DFT results

[r²SCAN+rVV10] Mg5CBi2 (P4/mmm): cell volume V (Z = 1) = 184.2 Å³, volume per atom = 23.02 Å³
[r²SCAN] Zn2AgSc (Fm-3m): cell volume V = 263.3 Å³, number of formula units Z = 4
[PBEsol] Pb2NaCsBr6 (P4/mmm): cell volume V = 402.3 Å³, number of formula units Z = 1, volume per atom = 40.23 Å³
[r²SCAN+SOC] tellurium dioxide (C2): cell volume V (12 atoms) = 191.3 Å³
[RPBE] α-tin (Fd-3m): cell volume V (8 atoms) = 307.3 Å³
[SG4] Ba3Lu2O7 (I4/mmm): cell volume V (24 atoms) = 395.8 Å³
[PBEsol] GaAlRh2Ir2Ca4 (C2): cell volume V = 399.0 Å³, number of formula units Z = 2
[MACE-MPA-0 (machine-learned potential)] CrTiS2 (P-3m1): cell volume V (Z = 1) = 61.08 Å³, volume per atom = 15.27 Å³
[PBEsol] In3Au3N2Sb2 (P4mm): cell volume V = 201.3 Å³, number of formula units Z = 1, volume per atom = 20.13 Å³
[r²SCAN] GaAl3N2P2 (Cmm2): cell volume V = 239.6 Å³, number of atoms in the cell = 16, volume per atom = 14.97 Å³
[MS2] titanium orthosilicate (F-43m): cell volume V = 499.1 Å³, number of formula units Z = 4, volume per atom = 20.79 Å³
[HSE06+D3] C12H8AuN5O3 (C2): cell volume V (Z = 2) = 678.9 Å³